formula, space group, theory, unit cell volume (Z = 2) [Å³]
Cr3Si, Pm-3n, r2SCAN, 91.68